DFT results

Q: What does r²SCAN + spin-orbit coupling give for BaV2O6 [P-31m]?
A: The undoped conductivity over relaxation time (900 K) is 0.00013 ×10¹⁸ per Ω m s.

Task: estimate the HSE06 + spin-orbit coupling result for AuF [P21/m].
Answer: undoped conductivity over relaxation time (300 K) 0.056 ×10¹⁸ per Ω m s, undoped conductivity over relaxation time (600 K) 1.3 ×10¹⁸ per Ω m s and undoped conductivity over relaxation time (900 K) 4.8 ×10¹⁸ per Ω m s

Q: What does r²SCAN + spin-orbit coupling give for CaIn2P2 [R-3m] (remark: The undoped crystal's own electrons and holes change the coefficient by 10 μV/K or more up to 10¹⁸ per cm³ at 900 K, and the second set's often at heavier doping and lower temperature too. Those values hang on the gap, and on giving electrons and holes the same relaxation time. r2SCAN usually makes a gap too narrow. HSE06 gives these bands a gap of 1.12 eV)?
A: The undoped conductivity over relaxation time (a, 600 K) is 0.00086 ×10¹⁸ per Ω m s, the undoped conductivity over relaxation time (a, 900 K) is 0.026 ×10¹⁸ per Ω m s, the undoped conductivity over relaxation time (c, 600 K) is 0.0031 ×10¹⁸ per Ω m s and the undoped conductivity over relaxation time (c, 900 K) is 0.083 ×10¹⁸ per Ω m s.

Task: estimate the HSE06 + spin-orbit coupling result for BaZnAsF [P4/nmm].
Answer: undoped conductivity over relaxation time (a, 600 K) 0.0014 ×10¹⁸ per Ω m s, undoped conductivity over relaxation time (a, 900 K) 0.046 ×10¹⁸ per Ω m s, undoped conductivity over relaxation time (c, 600 K) 4.9e-05 ×10¹⁸ per Ω m s and undoped conductivity over relaxation time (c, 900 K) 0.0013 ×10¹⁸ per Ω m s